Simulation summary

* Y5ScN6 (space group C2/m): AMSET without the carriers' screening of phonons (r²SCAN's bands fitted to HSE06's, with spin-orbit coupling) fraction of hole scattering due to polar phonons in the pure crystal at 900 K 98 %, p-type power factor anisotropy at 900 K (AMSET, best-axis peak over worst-axis value at the same doping) 1.1, (S²σ)_max for hole doping along the highest-PF axis (AMSET, T = 900 K) 21.3 μW/(cm K²), hole conductivity σ_p from AMSET (10¹⁹ holes/cm³, 900 K) 18 S/cm, AMSET carrier mobility at a p-type doping level of 10¹⁹ cm⁻³ and T = 900 K 11 cm² V⁻¹ s⁻¹